When Ag6Si (C2/m, No. 12) is calculated with HISS, the volume of the conventional unit cell (14 atoms) is 240.8 Å³ and the volume per atom is 17.20 Å³.

We ran DFT-r2SCAN on Rb2Np3O10 (I4/mmm) and found that its cell volume V (Z = 2) is 457.8 Å³.